Computed values

Crystal & Functional & Remark & Pressure [GPa] \\
\hline
amorphous B53N26Si21 at 2.115 g/cm³ & r2SCAN+rVV10 & a learned potential made the glass & -2.9 \\
a-C$_{71}$Si$_{29}$ (ρ = 2.052 g/cm³) & r2SCAN+rVV10 & a learned potential made the glass & -4.3 \\